{"compound": "kyanite (Al2SiO5)", "space_group": "P-1", "system": "electrons", "method": "r2SCAN+SOC", "S (300 K, doping 1e+18 cm⁻³) [μV/K]": -381, "S (300 K, doping 1e+19 cm⁻³) [μV/K]": -193, "S (300 K, doping 1e+20 cm⁻³) [μV/K]": -58}
{"compound": "ordered W0.75Mo0.25Te2", "space_group": "P-6m2", "system": "n-type carriers", "method": "r2SCAN+SOC", "remark": "The undoped crystal's own electrons and holes change the coefficient by 10 μV/K or more up to 10¹⁸ per cm³ at 600 K and up to 10¹⁹ at 900 K, and the second set's often at heavier doping and lower temperature too. Those values hang on the gap, and on giving electrons and holes the same relaxation time. r2SCAN usually makes a gap too narrow", "S (300 K, doping 1e+18 cm⁻³) [μV/K]": -562, "S (300 K, doping 1e+19 cm⁻³) [μV/K]": -366, "S (300 K, doping 1e+20 cm⁻³) [μV/K]": -186, "S (300 K, doping 1e+21 cm⁻³) [μV/K]": -67}
{"compound": "Pb5I2F8", "space_group": "R3m", "system": "electrons", "method": "HSE06+SOC", "S (300 K, doping 1e+18 cm⁻³) [μV/K]": -629, "S (300 K, doping 1e+19 cm⁻³) [μV/K]": -430, "S (300 K, doping 1e+20 cm⁻³) [μV/K]": -232, "S (300 K, doping 1e+21 cm⁻³) [μV/K]": -40}
{"compound": "Cd4Te2SeS", "space_group": "I-42m", "system": "electrons", "method": "r2SCAN+SOC", "S (300 K, doping 1e+18 cm⁻³) [μV/K]": -209, "S (300 K, doping 1e+19 cm⁻³) [μV/K]": -71, "S (300 K, doping 1e+20 cm⁻³) [μV/K]": -22}
{"compound": "Cs2 O3 Zr1", "space_group": "Cmcm", "system": "mobile holes (h⁺)", "method": "r2SCAN+SOC", "S (300 K, doping 1e+18 cm⁻³) [μV/K]": 759, "S (300 K, doping 1e+19 cm⁻³) [μV/K]": 561, "S (300 K, doping 1e+20 cm⁻³) [μV/K]": 365, "S (300 K, doping 1e+21 cm⁻³) [μV/K]": 182}
{"compound": "Ca1 O6 Te1 Ti1", "space_group": "P312", "system": "mobile holes (h⁺)", "method": "HSE06+SOC", "remark": "The holes are so heavy that they may hop rather than move in bands, which the calculation assumes", "S (300 K, doping 1e+18 cm⁻³) [μV/K]": 787, "S (300 K, doping 1e+19 cm⁻³) [μV/K]": 588, "S (300 K, doping 1e+20 cm⁻³) [μV/K]": 390, "S (300 K, doping 1e+21 cm⁻³) [μV/K]": 192}
{"compound": "D022 NbAl3", "space_group": "I4/mmm", "system": "mobile holes (h⁺)", "method": "HSE06+SOC", "S (300 K, doping 1e+18 cm⁻³) [μV/K]": -6, "S (300 K, doping 1e+19 cm⁻³) [μV/K]": -6, "S (300 K, doping 1e+20 cm⁻³) [μV/K]": -4, "S (300 K, doping 1e+21 cm⁻³) [μV/K]": 35}
{"compound": "CaFe2O4-type BaLa2O4", "system": "mobile holes (h⁺)", "method": "r2SCAN+SOC", "S (300 K, doping 1e+18 cm⁻³) [μV/K]": 698, "S (300 K, doping 1e+19 cm⁻³) [μV/K]": 500, "S (300 K, doping 1e+20 cm⁻³) [μV/K]": 304, "S (300 K, doping 1e+21 cm⁻³) [μV/K]": 126}
{"compound": "antiperovskite PdCu3N", "system": "n-type carriers", "method": "r2SCAN+SOC", "remark": "The undoped crystal's own electrons and holes change the coefficient by 10 μV/K or more up to 10²⁰ per cm³ at 300 K, up to 10²¹ at 600 K and up to 10²¹ at 900 K, and the second set's often at heavier doping and lower temperature too. Those values, of which some even have their sign reversed, hang on the overlap, and on giving electrons and holes the same relaxation time. r2SCAN can close a real gap. HSE06 gives these bands no gap", "S (300 K, doping 1e+18 cm⁻³) [μV/K]": 22, "S (300 K, doping 1e+19 cm⁻³) [μV/K]": 21, "S (300 K, doping 1e+20 cm⁻³) [μV/K]": 2, "S (300 K, doping 1e+21 cm⁻³) [μV/K]": -61}
{"compound": "NbOI3", "space_group": "C2", "system": "holes", "method": "r2SCAN+SOC", "remark": "The undoped crystal's own electrons and holes change the coefficient by 10 μV/K or more up to 10¹⁹ per cm³ at 900 K, and the second set's often at heavier doping and lower temperature too. Those values hang on the gap, and on giving electrons and holes the same relaxation time. r2SCAN usually makes a gap too narrow. HSE06 gives these bands a gap of 1.42 eV", "S (300 K, doping 1e+18 cm⁻³) [μV/K]": 609, "S (300 K, doping 1e+19 cm⁻³) [μV/K]": 411, "S (300 K, doping 1e+20 cm⁻³) [μV/K]": 217, "S (300 K, doping 1e+21 cm⁻³) [μV/K]": 40}
{"compound": "SrZnHf2N4", "space_group": "Cmcm", "system": "electrons", "method": "HSE06+SOC", "S (300 K, doping 1e+18 cm⁻³) [μV/K]": -429, "S (300 K, doping 1e+19 cm⁻³) [μV/K]": -236, "S (300 K, doping 1e+20 cm⁻³) [μV/K]": -82}
{"compound": "orthorhombic GeSe", "system": "mobile holes (h⁺)", "method": "HSE06+SOC", "S (300 K, doping 1e+18 cm⁻³) [μV/K]": 539, "S (300 K, doping 1e+19 cm⁻³) [μV/K]": 344, "S (300 K, doping 1e+20 cm⁻³) [μV/K]": 170, "S (300 K, doping 1e+21 cm⁻³) [μV/K]": 57}
{"compound": "ScRhF6", "space_group": "R-3", "system": "electrons", "method": "r2SCAN+SOC", "S (300 K, doping 1e+18 cm⁻³) [μV/K]": -752, "S (300 K, doping 1e+19 cm⁻³) [μV/K]": -554, "S (300 K, doping 1e+20 cm⁻³) [μV/K]": -356, "S (300 K, doping 1e+21 cm⁻³) [μV/K]": -158}
{"compound": "GeSi2As3", "space_group": "C2/m", "system": "electrons", "method": "HSE06+SOC", "S (300 K, doping 1e+18 cm⁻³) [μV/K]": -476, "S (300 K, doping 1e+19 cm⁻³) [μV/K]": -282, "S (300 K, doping 1e+20 cm⁻³) [μV/K]": -114, "S (300 K, doping 1e+21 cm⁻³) [μV/K]": -34}
{"compound": "Bi2 Er1 I1 O4", "space_group": "P4/mmm", "system": "n-type carriers", "method": "r2SCAN+SOC", "S (300 K, doping 1e+18 cm⁻³) [μV/K]": -329, "S (300 K, doping 1e+19 cm⁻³) [μV/K]": -148, "S (300 K, doping 1e+20 cm⁻³) [μV/K]": -41}
{"compound": "Sb2 Se1 Te2", "space_group": "R3m", "system": "mobile holes (h⁺)", "method": "HSE06+SOC", "S (300 K, doping 1e+18 cm⁻³) [μV/K]": 346, "S (300 K, doping 1e+19 cm⁻³) [μV/K]": 207, "S (300 K, doping 1e+20 cm⁻³) [μV/K]": 124, "S (300 K, doping 1e+21 cm⁻³) [μV/K]": 30}